[r2SCAN+U] Ni2FeRhO6 (#146): total spin moment = 7.0 μB/formula unit
[r2SCAN+rVV10] Nd3Zn3Ge4 (#220) (remark: 4f moments left out): total magnetic moment = 0.00 μB per formula unit